First-principles data

Sc4Mg3Bi (space group C2/m); r2SCAN; elastic constant (C46): 10.2 GPa
K3(CO3)F (space group R-3c), F antisite on the O site, at the allowed chemical potentials that minimize its formation energy; r2SCAN with HSE06 band edges; formation energy with Fermi level at valence band top (charge +1): -0.80 eV; formation energy with Fermi level at valence band top (charge 0): 2.02 eV; formation energy with Fermi level at valence band top (charge -1): 5.63 eV
orthorhombic V2B3 (010)/orthorhombic Ba2ZnAs2 (010) junction; r2SCAN+rVV10; shortest distance across: 2.39 Å; interface dipole: 2.22 eV
C15 Laves phase BaPd2; HSE06 + SOC; undoped Seebeck coefficient (300 K): -29 μV/K; undoped Seebeck coefficient (600 K): -41 μV/K; undoped Seebeck coefficient (900 K): -43 μV/K
CoNi7Ge4 (space group Pm); HSE06; density of states within about 0.4 eV of the Fermi level: 0.295 states/eV per atom
SrAu5Ga (space group I-4m2); r2SCAN; mean interband ε2 from 800 to 2500 nm: 47
silicon(IV) selenide (space group P2_1/c), Si self-interstitial; HSE06; transition level above valence band (-1/-2): 2.83 eV; transition level below conduction band (-1/-2): 0.26 eV
Pu(HSO4)2(SO4) (space group P-1); r2SCAN+U; electrons per atom (filled shells, Pu 6d): 1.4; band centre from the valence band top (filled shells, Pu 6d): -5.29 eV; electrons per atom (filled shells, Pu 5f): 4.6; band centre from the valence band top (filled shells, Pu 5f): -2.00 eV; electrons per atom (filled shells, H 1s): 0.4; band centre from the valence band top (filled shells, H 1s): -8.43 eV
V12Sn3Si (space group Pmmm); r2SCAN; net magnetic moment: 0.00 μB per atom
zinc-blende BeS (space group F-43m), -2% biaxial strain in the (001) plane; r2SCAN; mean electron effective mass: 0.36 electron masses
InV4Te8 (space group F-43m); r2SCAN+rVV10; sizes of spin moments (with spin-orbit coupling, Te): 0.14 μB; net spin moment (with spin-orbit coupling): 7.09 μB per formula unit
Li2ZrTeO6 (space group R3); PBE0, of the electrons alone, at long wavelengths; birefringence: 0.034; refractive index: 1.932
Pnma BaSi2O5(100) on P-421m BaS3(101); r2SCAN+rVV10; work of separation: 0.58 J/m²; shortest distance across: 2.62 Å; interface dipole: -0.79 eV
YZn2Al2 (space group I4/mmm); r2SCAN; volume: 18.1 Å³ per atom
C19H13BrO3S (space group P-1), C vacancy, crystallographic site 2i, (x, y, z) = (0.1, 0.12, 0.43); r2SCAN+rVV10 with HSE06 band edges; transition level above valence band (0/-1): 3.44 eV; transition level below conduction band (0/-1): 0.08 eV
C18H13BF2N2O3 (space group P-1); r2SCAN+rVV10; nearest neighbours (C–H): 1.08 Å; nearest neighbours (C–O): 1.22 Å; nearest neighbours (C–N): 1.36 Å; nearest neighbours (C–C): 1.38 Å; nearest neighbours (B–F): 1.39 Å
PdPt3In (space group Pnma); r2SCAN; resistivity times mean free path along worst axis: 20.3 ×10⁻¹⁶ Ω m²
trihafnium tetranitride (space group C2/m), N vacancy, crystallographic site 4i, (x, y, z) = (0.15, 0, 0.34); r2SCAN with HSE06 band edges (remark: further charges may be stable); emission width at 300 K (hole capture at charge +2): 0.42 eV
MgHfCuIn (space group P4mm); r2SCAN; elastic constant (C11): 118 GPa; elastic constant (C12): 69.8 GPa; elastic constant (C13): 59.8 GPa; elastic constant (C33): 86.8 GPa; elastic constant (C44): 55.4 GPa; elastic constant (C66): 48.6 GPa
NaIF4 (space group I4/mcm); r2SCAN; field gradient Vzz (Na): 0.66 ×10²¹ V/m²; field gradient's asymmetry (Na): 0.00; quadrupole coupling size (Na): 1.66 MHz; highest NQR line (Na): 0.831 MHz; field gradient Vzz (I): -234 ×10²¹ V/m²; field gradient's asymmetry (I): 0.00
Bi2TiO5 (space group Cmc2_1); r2SCAN; electronic permittivity: 5.09; ionic permittivity: 28.2; refractive index: 2.26; birefringence: 0.012; reflectance below the gap: 0.149; electronic polarisability: 17.1 Å³ per formula unit
Ba3SrIr2O9 (space group C2/c); r2SCAN (remark: may be too low, without LO-TO splitting); highest phonon frequency: 767 cm-1
Ni2IrPdAl4 (space group R-3m); r2SCAN; states at the Fermi level: 0.32 per eV per atom
BaPt3GeSi (space group Cmcm); r2SCAN; computed band gap: 0.00 eV